DFT results

With PBE+D3(BJ), we obtain for MoTe₄Br [P-1] a unit cell volume of 348.2 Å³ and a number of formula units Z of 2.

With GGA-PBE, we obtain for W2VN3 [Pmn21] a unit-cell volume of 118.0 Å³, a number of atoms in the cell of 12 and a volume per atom of 9.833 Å³.

With GGA-PBE, we obtain for Bi₂Sr₂O₅ [P2₁/c] a conventional cell volume of 323.3 Å³ and a number of atoms in the cell of 18.

With r2SCAN meta-GGA, we obtain for PdPbO₂ [Imma] a cell volume V (16 atoms) of 243.5 Å³ and a volume per atom of 15.22 Å³.

With GFN1-xTB (tight binding), we obtain for AlGa₄BAs₆ [P3m1] a unit-cell volume (Z = 1) of 261.1 Å³ and a volume per atom of 21.76 Å³.

With HSE06 hybrid DFT, we obtain for Co₂UGe₂ [I4/mmm] (remark: doubtful) a cell volume V of 159.8 Å³ and a number of atoms in the cell of 10.

Calculations on SiGe₅N₈ [Pm] with r2SCAN meta-GGA yield a volume of the unit cell of 168.2 Å³ and a number of atoms in the cell of 14.

Calculations on Cu₄Th₃Si₄ [Immm] with r2SCAN meta-GGA yield a cell volume (Z = 2) of 405.9 Å³.

Calculations on B₂O₃ [I2₁3] with r2SCAN meta-GGA yield a unit cell volume of 310.8 Å³ and a number of atoms in the cell of 20.

Calculations on MoMn₂O₄ [C2/c] with r²SCAN+U+rVV10 yield a volume of the conventional unit cell of 329.8 Å³ and a number of atoms in the cell of 28.

With GGA-PBEsol, we obtain for fcc In a volume of the unit cell of 102.4 Å³ and a number of atoms in the cell of 4.

With MACE-MPA-0 (machine-learned potential), we obtain for Al₅P₃As₂ [Cm] a conventional cell volume (20 atoms) of 433.5 Å³ and a volume per atom of 21.67 Å³.